DFT results

When holes in AgAlSeTe [Cc] is calculated with r²SCAN+SOC, the thermoelectric power at 300 K and a carrier density of 1e+18 cm⁻³ is 435 uV/K, the thermoelectric power at 300 K and a carrier density of 1e+19 cm⁻³ is 249 uV/K, the thermoelectric power at 300 K and a carrier density of 1e+20 cm⁻³ is 124 uV/K and the thermoelectric power at 300 K and a carrier density of 1e+21 cm⁻³ is 80 uV/K.
We ran r²SCAN+SOC on holes in AlF6InMg [P312] and found that its thermoelectric power at 300 K and a carrier density of 1e+18 cm⁻³ is 618 uV/K, its thermoelectric power at 300 K and a carrier density of 1e+19 cm⁻³ is 421 uV/K, its thermoelectric power at 300 K and a carrier density of 1e+20 cm⁻³ is 230 uV/K and its thermoelectric power at 300 K and a carrier density of 1e+21 cm⁻³ is 86 uV/K.
When conduction electrons in Ga2O7Ti2 [P21/c] is calculated with HSE06+SOC, the thermoelectric power at 300 K and a carrier density of 1e+18 cm⁻³ is -723 uV/K, the thermoelectric power at 300 K and a carrier density of 1e+19 cm⁻³ is -525 uV/K, the thermoelectric power at 300 K and a carrier density of 1e+20 cm⁻³ is -328 uV/K and the thermoelectric power at 300 K and a carrier density of 1e+21 cm⁻³ is -141 uV/K.
We ran HSE06+SOC on holes in chalcopyrite InGaP2 [I-42d] and found that its thermoelectric power at 300 K and a carrier density of 1e+18 cm⁻³ is 502 uV/K, its thermoelectric power at 300 K and a carrier density of 1e+19 cm⁻³ is 308 uV/K, its thermoelectric power at 300 K and a carrier density of 1e+20 cm⁻³ is 145 uV/K and its thermoelectric power at 300 K and a carrier density of 1e+21 cm⁻³ is 45 uV/K.
When holes in N3WY [P21/m] is calculated with HSE06+SOC, the thermoelectric power at 300 K and a carrier density of 1e+18 cm⁻³ is 598 uV/K, the thermoelectric power at 300 K and a carrier density of 1e+19 cm⁻³ is 402 uV/K, the thermoelectric power at 300 K and a carrier density of 1e+20 cm⁻³ is 226 uV/K and the thermoelectric power at 300 K and a carrier density of 1e+21 cm⁻³ is 90 uV/K.
When conduction electrons in Nd4O4Se3 [Amm2] is calculated with hybrid DFT (HSE06), the thermoelectric power at 300 K and a carrier density of 1e+18 cm⁻³ is -453 uV/K, the thermoelectric power at 300 K and a carrier density of 1e+19 cm⁻³ is -262 uV/K, the thermoelectric power at 300 K and a carrier density of 1e+20 cm⁻³ is -116 uV/K and the thermoelectric power at 300 K and a carrier density of 1e+21 cm⁻³ is -33 uV/K.
When holes in Ba3CaGe2 [Ibam] is calculated with r²SCAN+SOC (remark: The undoped crystal's own electrons and holes change the coefficient by 10 μV/K or more up to 10¹⁸ per cm³ at 300 K, up to 10¹⁹ at 600 K and up to 10²⁰ at 900 K, and the second set's often at heavier doping and lower temperature too. Those values, of which some even have their sign reversed, hang on the gap, and on giving electrons and holes the same relaxation time. r2SCAN usually makes a gap too narrow. HSE06 gives these bands a gap of 0.33 eV), the thermoelectric power at 300 K and a carrier density of 1e+18 cm⁻³ is 299 uV/K, the thermoelectric power at 300 K and a carrier density of 1e+19 cm⁻³ is 225 uV/K, the thermoelectric power at 300 K and a carrier density of 1e+20 cm⁻³ is 111 uV/K and the thermoelectric power at 300 K and a carrier density of 1e+21 cm⁻³ is 31 uV/K.
We ran r²SCAN+SOC on conduction electrons in antiperovskite AlCEr3 (remark: The undoped crystal's own electrons and holes change the coefficient by 10 μV/K or more up to 10²⁰ per cm³ at 300 K, up to 10²⁰ at 600 K and up to 10²¹ at 900 K, and the second set's often at heavier doping and lower temperature too. Those values hang on the overlap, and on giving electrons and holes the same relaxation time. r2SCAN can close a real gap. In the DFT code and without spin-orbit coupling, HSE06 gives these bands no gap) and found that its thermoelectric power at 300 K and a carrier density of 1e+18 cm⁻³ is -34 uV/K, its thermoelectric power at 300 K and a carrier density of 1e+19 cm⁻³ is -35 uV/K, its thermoelectric power at 300 K and a carrier density of 1e+20 cm⁻³ is -44 uV/K and its thermoelectric power at 300 K and a carrier density of 1e+21 cm⁻³ is -32 uV/K.
We ran r²SCAN+SOC on holes in SrTi(PO4)2 [C2/c] and found that its thermoelectric power at 300 K and a carrier density of 1e+18 cm⁻³ is 758 uV/K, its thermoelectric power at 300 K and a carrier density of 1e+19 cm⁻³ is 560 uV/K, its thermoelectric power at 300 K and a carrier density of 1e+20 cm⁻³ is 362 uV/K and its thermoelectric power at 300 K and a carrier density of 1e+21 cm⁻³ is 169 uV/K.
When holes in CaSc2O4 (calcium scandate) [Pnma] is calculated with r²SCAN+SOC, the thermoelectric power at 300 K and a carrier density of 1e+18 cm⁻³ is 628 uV/K, the thermoelectric power at 300 K and a carrier density of 1e+19 cm⁻³ is 430 uV/K, the thermoelectric power at 300 K and a carrier density of 1e+20 cm⁻³ is 240 uV/K and the thermoelectric power at 300 K and a carrier density of 1e+21 cm⁻³ is 94 uV/K.
We ran HSE06+SOC on holes in Cu4Mo5O17 [P-1] (remark: The holes are so heavy that they may hop rather than move in bands, which the calculation assumes) and found that its thermoelectric power at 300 K and a carrier density of 1e+18 cm⁻³ is 670 uV/K, its thermoelectric power at 300 K and a carrier density of 1e+19 cm⁻³ is 472 uV/K, its thermoelectric power at 300 K and a carrier density of 1e+20 cm⁻³ is 274 uV/K and its thermoelectric power at 300 K and a carrier density of 1e+21 cm⁻³ is 86 uV/K.
We ran HSE06+SOC on conduction electrons in AlF3 (aluminum fluoride) [Cmcm] and found that its thermoelectric power at 300 K and a carrier density of 1e+18 cm⁻³ is -424 uV/K, its thermoelectric power at 300 K and a carrier density of 1e+19 cm⁻³ is -231 uV/K and its thermoelectric power at 300 K and a carrier density of 1e+20 cm⁻³ is -78 uV/K.
We ran r²SCAN+SOC on electrons in Zn7P10 [Fdd2] and found that its thermoelectric power at 300 K and a carrier density of 1e+18 cm⁻³ is -483 uV/K, its thermoelectric power at 300 K and a carrier density of 1e+19 cm⁻³ is -290 uV/K and its thermoelectric power at 300 K and a carrier density of 1e+20 cm⁻³ is -131 uV/K.
We ran r²SCAN+SOC on conduction electrons in HfNbO12P3 [R3c] and found that its thermoelectric power at 300 K and a carrier density of 1e+18 cm⁻³ is -721 uV/K, its thermoelectric power at 300 K and a carrier density of 1e+19 cm⁻³ is -522 uV/K, its thermoelectric power at 300 K and a carrier density of 1e+20 cm⁻³ is -324 uV/K and its thermoelectric power at 300 K and a carrier density of 1e+21 cm⁻³ is -120 uV/K.
When holes in BeAl2SiN4 [I-42m] is calculated with r²SCAN+SOC, the thermoelectric power at 300 K and a carrier density of 1e+18 cm⁻³ is 743 uV/K, the thermoelectric power at 300 K and a carrier density of 1e+19 cm⁻³ is 544 uV/K, the thermoelectric power at 300 K and a carrier density of 1e+20 cm⁻³ is 347 uV/K and the thermoelectric power at 300 K and a carrier density of 1e+21 cm⁻³ is 160 uV/K.
We ran HSE06+SOC on holes in VN [I41md] and found that its thermoelectric power at 300 K and a carrier density of 1e+18 cm⁻³ is 370 uV/K, its thermoelectric power at 300 K and a carrier density of 1e+19 cm⁻³ is 194 uV/K, its thermoelectric power at 300 K and a carrier density of 1e+20 cm⁻³ is 79 uV/K and its thermoelectric power at 300 K and a carrier density of 1e+21 cm⁻³ is 24 uV/K.
We ran r²SCAN+SOC on holes in C10H14CdN4O4 [P-1] and found that its thermoelectric power at 300 K and a carrier density of 1e+18 cm⁻³ is 713 uV/K, its thermoelectric power at 300 K and a carrier density of 1e+19 cm⁻³ is 515 uV/K, its thermoelectric power at 300 K and a carrier density of 1e+20 cm⁻³ is 315 uV/K and its thermoelectric power at 300 K and a carrier density of 1e+21 cm⁻³ is 102 uV/K.
We ran HSE06+SOC on conduction electrons in HfS4Ti [P2/m] and found that its thermoelectric power at 300 K and a carrier density of 1e+18 cm⁻³ is -562 uV/K, its thermoelectric power at 300 K and a carrier density of 1e+19 cm⁻³ is -366 uV/K, its thermoelectric power at 300 K and a carrier density of 1e+20 cm⁻³ is -189 uV/K and its thermoelectric power at 300 K and a carrier density of 1e+21 cm⁻³ is -81 uV/K.
When conduction electrons in CaSe4Sr3 [Cmmm] is calculated with r²SCAN+SOC, the thermoelectric power at 300 K and a carrier density of 1e+18 cm⁻³ is -493 uV/K, the thermoelectric power at 300 K and a carrier density of 1e+19 cm⁻³ is -297 uV/K, the thermoelectric power at 300 K and a carrier density of 1e+20 cm⁻³ is -123 uV/K and the thermoelectric power at 300 K and a carrier density of 1e+21 cm⁻³ is -31 uV/K.
When holes in orthorhombic dicalcium stannide is calculated with r²SCAN+SOC (remark: The undoped crystal's own electrons and holes change the coefficient by 10 μV/K or more up to 10¹⁹ per cm³ at 600 K and up to 10²⁰ at 900 K, and the second set's often at heavier doping and lower temperature too. Those values, of which some even have their sign reversed, hang on the gap, and on giving electrons and holes the same relaxation time. r2SCAN usually makes a gap too narrow. HSE06 gives these bands a gap of 0.37 eV), the thermoelectric power at 300 K and a carrier density of 1e+18 cm⁻³ is 413 uV/K, the thermoelectric power at 300 K and a carrier density of 1e+19 cm⁻³ is 224 uV/K, the thermoelectric power at 300 K and a carrier density of 1e+20 cm⁻³ is 76 uV/K and the thermoelectric power at 300 K and a carrier density of 1e+21 cm⁻³ is 11 uV/K.
We ran HSE06+SOC on conduction electrons in Hg3S2Se [Cmc21] and found that its thermoelectric power at 300 K and a carrier density of 1e+18 cm⁻³ is -103 uV/K and its thermoelectric power at 300 K and a carrier density of 1e+19 cm⁻³ is -39 uV/K.
When conduction electrons in stillwellite-type barium borophosphate is calculated with HSE06+SOC, the thermoelectric power at 300 K and a carrier density of 1e+18 cm⁻³ is -400 uV/K, the thermoelectric power at 300 K and a carrier density of 1e+19 cm⁻³ is -210 uV/K and the thermoelectric power at 300 K and a carrier density of 1e+20 cm⁻³ is -67 uV/K.
When holes in Cd2MgO4Zn [Imma] is calculated with HSE06+SOC, the thermoelectric power at 300 K and a carrier density of 1e+18 cm⁻³ is 688 uV/K, the thermoelectric power at 300 K and a carrier density of 1e+19 cm⁻³ is 490 uV/K, the thermoelectric power at 300 K and a carrier density of 1e+20 cm⁻³ is 299 uV/K and the thermoelectric power at 300 K and a carrier density of 1e+21 cm⁻³ is 133 uV/K.
When holes in PbS (lead sulfide) [Pnma] is calculated with HSE06+SOC, the thermoelectric power at 300 K and a carrier density of 1e+18 cm⁻³ is 453 uV/K, the thermoelectric power at 300 K and a carrier density of 1e+19 cm⁻³ is 263 uV/K, the thermoelectric power at 300 K and a carrier density of 1e+20 cm⁻³ is 119 uV/K and the thermoelectric power at 300 K and a carrier density of 1e+21 cm⁻³ is 52 uV/K.
We ran r²SCAN+SOC on holes in Y2O2(O2) [C2/m] and found that its thermoelectric power at 300 K and a carrier density of 1e+18 cm⁻³ is 710 uV/K, its thermoelectric power at 300 K and a carrier density of 1e+19 cm⁻³ is 512 uV/K, its thermoelectric power at 300 K and a carrier density of 1e+20 cm⁻³ is 318 uV/K and its thermoelectric power at 300 K and a carrier density of 1e+21 cm⁻³ is 146 uV/K.
We ran r²SCAN+SOC on electrons in Sr2ScGaS5 [Cmc21] and found that its thermoelectric power at 300 K and a carrier density of 1e+18 cm⁻³ is -473 uV/K, its thermoelectric power at 300 K and a carrier density of 1e+19 cm⁻³ is -279 uV/K, its thermoelectric power at 300 K and a carrier density of 1e+20 cm⁻³ is -118 uV/K and its thermoelectric power at 300 K and a carrier density of 1e+21 cm⁻³ is -29 uV/K.
When conduction electrons in AgCu2PS4 [Pmn21] is calculated with HSE06+SOC, the thermoelectric power at 300 K and a carrier density of 1e+18 cm⁻³ is -332 uV/K, the thermoelectric power at 300 K and a carrier density of 1e+19 cm⁻³ is -159 uV/K, the thermoelectric power at 300 K and a carrier density of 1e+20 cm⁻³ is -116 uV/K and the thermoelectric power at 300 K and a carrier density of 1e+21 cm⁻³ is -58 uV/K.
We ran r²SCAN+SOC on electrons in La3SbN2 [Pmmn] (remark: The undoped crystal's own electrons and holes change the coefficient by 10 μV/K or more up to 10¹⁸ per cm³ at 300 K, up to 10¹⁹ at 600 K and up to 10²⁰ at 900 K, and the second set's often at heavier doping and lower temperature too. Those values, of which some even have their sign reversed, hang on the gap, and on giving electrons and holes the same relaxation time. r2SCAN usually makes a gap too narrow. HSE06 gives these bands a gap of 0.25 eV) and found that its thermoelectric power at 300 K and a carrier density of 1e+18 cm⁻³ is -248 uV/K, its thermoelectric power at 300 K and a carrier density of 1e+19 cm⁻³ is -174 uV/K and its thermoelectric power at 300 K and a carrier density of 1e+20 cm⁻³ is -54 uV/K.
When conduction electrons in AuInS [P21/c] is calculated with r²SCAN+SOC (remark: The undoped crystal's own electrons and holes change the coefficient by 10 μV/K or more up to 10¹⁸ per cm³ at 900 K, and the second set's often at heavier doping and lower temperature too. Those values hang on the gap, and on giving electrons and holes the same relaxation time. r2SCAN usually makes a gap too narrow. HSE06 gives these bands a gap of 1.37 eV), the thermoelectric power at 300 K and a carrier density of 1e+18 cm⁻³ is -550 uV/K, the thermoelectric power at 300 K and a carrier density of 1e+19 cm⁻³ is -353 uV/K, the thermoelectric power at 300 K and a carrier density of 1e+20 cm⁻³ is -161 uV/K and the thermoelectric power at 300 K and a carrier density of 1e+21 cm⁻³ is -44 uV/K.
We ran r²SCAN+SOC on holes in Ca2O16Zr7 [R-3] and found that its thermoelectric power at 300 K and a carrier density of 1e+18 cm⁻³ is 664 uV/K, its thermoelectric power at 300 K and a carrier density of 1e+19 cm⁻³ is 466 uV/K, its thermoelectric power at 300 K and a carrier density of 1e+20 cm⁻³ is 268 uV/K and its thermoelectric power at 300 K and a carrier density of 1e+21 cm⁻³ is 79 uV/K.
We ran HSE06+SOC on holes in LiNbO3-type zinc metatitanate and found that its thermoelectric power at 300 K and a carrier density of 1e+18 cm⁻³ is 665 uV/K, its thermoelectric power at 300 K and a carrier density of 1e+19 cm⁻³ is 467 uV/K, its thermoelectric power at 300 K and a carrier density of 1e+20 cm⁻³ is 273 uV/K and its thermoelectric power at 300 K and a carrier density of 1e+21 cm⁻³ is 113 uV/K.
We ran r²SCAN+SOC on holes in BaSr3Ge2 [Pmc21] (remark: The undoped crystal's own electrons and holes change the coefficient by 10 μV/K or more up to 10¹⁸ per cm³ at 600 K and up to 10¹⁹ at 900 K, and the second set's often at heavier doping and lower temperature too. Those values, of which some even have their sign reversed, hang on the gap, and on giving electrons and holes the same relaxation time. r2SCAN usually makes a gap too narrow. HSE06 gives these bands a gap of 0.54 eV) and found that its thermoelectric power at 300 K and a carrier density of 1e+18 cm⁻³ is 418 uV/K, its thermoelectric power at 300 K and a carrier density of 1e+19 cm⁻³ is 227 uV/K and its thermoelectric power at 300 K and a carrier density of 1e+20 cm⁻³ is 77 uV/K.